Calculated properties

According to DFT-r2SCAN, Ni6In (space group R-3) (remark: another spin order may be lower) has a net moment of 3.56 μB/formula unit.

At the rev-vdW-DF2 level, TaAl5 (space group P4/nmm) shows a total magnetization of 0.00 μB per formula unit.

At the r2SCAN+rVV10 level, Sn3Se (space group Pmm2) shows a total magnetization of 0.00 μB per formula unit.

According to DFT (LDA), RhNi7 (space group Fm-3m) has a magnetic moment of 4.71 μB per formula unit.